DFT results

Within r2SCAN+SOC, Ti4AlSb (C2/m) is found to have a unit cell volume of 207.8 Å³, a number of formula units Z of 2 and a volume per atom of 17.32 Å³.
S2 Se2 Ta2 Te2 W1 (#156) was studied in r2SCAN+rVV10, where its unit cell volume (18 atoms) equals 410.9 Å³.
Within r2SCAN+U, Cl6 Cr1 Ni1 Tl2 (#123) is found to have a unit cell volume of 235.9 Å³, a number of formula units Z of 1 and a volume per atom of 23.59 Å³.
Sn3PtTe8 (C2/m) was studied in r2SCAN+rVV10, where its unit cell volume (Z = 2) equals 702.7 Å³ and its volume per atom equals 29.28 Å³.
Rh1 Sn2 (#64) was studied in MACE-MPA-0 (machine-learned potential), where its unit cell volume (Z = 8) equals 497.6 Å³ and its volume per atom equals 20.73 Å³.
Sb1 Ta1 V2 (#40) was studied in r2SCAN, where its unit cell volume equals 256.8 Å³, its number of atoms in the cell equals 16 and its volume per atom equals 16.05 Å³.
Within MACE-MPA-0+D3(BJ) (machine-learned potential), Li2 Na2 O3 S1 Zr1 (#8) is found to have a unit cell volume of 236.0 Å³, a number of formula units Z of 2 and a volume per atom of 13.11 Å³.
I1 Ir1 Te1 (#59) was studied in r2SCAN+rVV10, where its unit cell volume (Z = 2) equals 171.3 Å³ and its volume per atom equals 28.55 Å³.